Q: What does r2SCAN give for tetragonal Tm2CuAl in P4/mmm?
A: The cell volume V is 83.80 Å³ and the number of atoms in the cell is 4.

Q: What does r2SCAN give for tetragonal Sr3Ti2SnO9 in P4/mmm?
A: The cell volume V is 187.2 Å³ and the number of formula units Z is 1.

Q: What does PET-OMAD-S (machine-learned potential) give for KNa3Cu4Mo4N8 in I-4m2?
A: The unit cell volume is 598.7 Å³ and the number of atoms in the cell is 40.

Task: estimate the LDA result for tetragonal Au2Cu in I4/mmm.
Answer: unit-cell volume (6 atoms) 89.74 Å³

Task: estimate the SevenNet-0 (machine-learned potential) result for MgZr3Pt2PdIn2 in Amm2.
Answer: unit-cell volume (18 atoms) 353.6 Å³

Q: What does PBEsol give for Pt2CuAl in I4/mmm?
A: The unit-cell volume is 108.9 Å³ and the number of atoms in the cell is 8.

Task: estimate the LDA result for tetragonal WSn2 in I4/mcm.
Answer: unit cell volume 240.8 Å³, number of atoms in the cell 12 and volume per atom 20.06 Å³

Task: estimate the r2SCAN+U result for tetragonal CrHfF6 in I4/mmm.
Answer: cell volume 276.6 Å³ and number of atoms in the cell 16

Task: estimate the PET-OMat-S (machine-learned potential) result for monoclinic InSbSeTe2 in Cm.
Answer: unit-cell volume 673.9 Å³, number of atoms in the cell 20 and volume per atom 33.69 Å³

Task: estimate the PBEsol result for hexagonal RbZnP in P-6m2.
Answer: cell volume (3 atoms) 76.46 Å³

Q: What does vdW-DF-cx give for rhodochrosite (manganese carbonate)?
A: The unit-cell volume (hexagonal axes) is 303.6 Å³ and the number of atoms in the cell is 30.

Q: What does PBEsol give for monoclinic K4ZnHgCl8 in Pm?
A: The volume of the unit cell is 413.0 Å³ and the number of atoms in the cell is 14.

Q: What does rigid-ion Morse (force field) give for monoclinic BaSrTi2O6 (BST50) in Cm (remark: doubtful)?
A: The volume of the unit cell is 249.0 Å³ and the number of atoms in the cell is 20.

Task: estimate the r2SCAN result for tetragonal FeNi5 in P4/mmm.
Answer: volume of the unit cell (Z = 1) 64.43 Å³

Q: What does SevenNet-0+D3(BJ) (machine-learned potential) give for stannite Cu2HgGeS4?
A: The unit cell volume (Z = 2) is 314.5 Å³.

Q: What does r2SCAN give for cubic ScZrNiRu in F-43m?
A: The volume of the conventional unit cell (Z = 4) is 263.4 Å³.

Q: What does r2SCAN give for orthorhombic Pt2AgIn in Cmmm?
A: The conventional cell volume (Z = 2) is 134.0 Å³.

Task: estimate the r2SCAN result for rhombohedral NaLi2As in R3m.
Answer: conventional cell volume (hexagonal axes, 12 atoms) 248.8 Å³

Task: estimate the r2SCAN result for tetragonal Rh2SbO6 in P42/mnm.
Answer: unit cell volume (Z = 2) 195.7 Å³

Task: estimate the PBEsol result for orthorhombic SnGe2CO8 in Cmm2.
Answer: conventional cell volume 232.2 Å³ and number of atoms in the cell 24

Task: estimate the PET-OMAD-S (machine-learned potential) result for L12 zirconium trialuminide in Pm-3m.
Answer: conventional cell volume (4 atoms) 67.52 Å³

Q: What does r2SCAN give for Cu2ZnTcO6 in P-1?
A: The cell volume V (20 atoms) is 212.6 Å³ and the volume per atom is 10.63 Å³.

Task: estimate the PBEsol result for hexagonal Hg3S2Se in P63mc.
Answer: unit-cell volume 318.0 Å³ and number of formula units Z 2

Task: estimate the r2SCAN result for NbPt6V3Te3Se9S8 in P3.
Answer: unit cell volume 693.0 Å³, number of formula units Z 1 and volume per atom 23.10 Å³